{"formula": "rhombohedral K6InSn2", "sg": "R-3m, No. 166", "xc": "r2SCAN meta-GGA", "small-sphere absorption in water over the 400–700 nm range [μm²/μm³]": 20, "small-sphere absorption in water over the 700–1350 nm range [μm²/μm³]": 5.2}